DFT results

At the r2SCAN meta-GGA level, LiDyO2 (space group P21/c) shows a hydrogenic donor ionization energy E$_{D}$ of 64.7 meV, an effective donor Bohr radius a$_{D}$ of 9.4 Å and a static permittivity ε$_{s}$ in the screened Coulomb potential of a point charge of 11.8.